Simulation summary

formula & symmetry & method & softest optical mode frequency at q = 0 (negative if unstable) [1/cm] \\
\hline
ZnAsS3 & C2/m & HSE06+D3 & 56.02 \\